Calculated properties

Calculations on Ba3Bi2TeO9 (P-3c1) with vdW-DF3-opt2 yield a cell volume (30 atoms) of 495.3 Å³. With DFT-r2SCAN, we obtain for ZrGaGe (Cmcm) a cell volume V of 218.2 Å³, a number of formula units Z of 4 and a volume per atom of 18.18 Å³. Calculations on Fe (R-3m) with BEEF-vdW yield a volume of the unit cell (hexagonal axes, 9 atoms) of 92.56 Å³ and a volume per atom of 10.28 Å³. Calculations on RuZn (Pm-3m) with DFT-r2SCAN yield a conventional cell volume (Z = 1) of 27.15 Å³ and a volume per atom of 13.57 Å³.